{"compound": "MnV3Hf2", "space_group": "R-3m, rhombohedral", "method": "r²SCAN", "plasma frequency [eV]": 2.99, "rms Fermi velocity [×10⁵ m/s]": 2.51, "resistivity times mean free path [×10⁻¹⁶ Ω m²]": 16.1, "lowest plasma frequency [eV]": 2.93, "highest plasma frequency [eV]": 3.02, "resistivity times mean free path along best axis [×10⁻¹⁶ Ω m²]": 15.9}
{"compound": "Hf5Co4Pd", "space_group": "P4/mmm", "method": "r²SCAN", "plasma frequency [eV]": 3.55, "rms Fermi velocity [×10⁵ m/s]": 3.82, "resistivity times mean free path [×10⁻¹⁶ Ω m²]": 16.5, "lowest plasma frequency [eV]": 1.22, "highest plasma frequency [eV]": 4.26, "resistivity times mean free path along best axis [×10⁻¹⁶ Ω m²]": 11.6}